Compound & Space group & Theory & Bulk modulus [GPa] \\
\hline
MgHf$_2$Sn & #123 & DFT (r2SCAN) & 99 \\
BaCu & #194 & r2SCAN+rVV10 & 19 \\
GaSnIO$_6$ & #149 & SevenNet-l3i5 (machine-learned potential) & 81 \\
CuAuIn$_4$ & #123 & DFT (PBEsol) & 72 \\
YSc$_9$Zr$_2$ & #123 & DFT (r2SCAN) & 56 \\
Ga$_2$Te$_3$ & #136 & r2SCAN+rVV10 & 27 \\
NaCl-type CeC & - & DFT (r2SCAN) & 122 \\
MgYPdGa & #216 & DFT (PBEsol) & 84 \\
AgAu$_3$Si$_4$P$_4$ & #186 & DFT (r2SCAN) & 83 \\
Mg3ZrIn4 & I4/mmm & DFT (r2SCAN) & 62 \\
BaMnP$_2$O$_7$ & #14 & r2SCAN+U & 61 \\
In$_{2}$Sc$_{3}$NaSe$_{6}$ & Cmcm & DFT (r2SCAN) & 45 \\
YMnBi$_2$ & #194 & DFT (r2SCAN) & 56 \\
L21 Rh$_2$MnGe & - & DFT (r2SCAN) & 209 \\
Ti5Rh6Zn & Immm & DFT (r2SCAN) & 201 \\
Fe$_6$ZnSi & #123 & PET-OMat-S (machine-learned potential) & 135 \\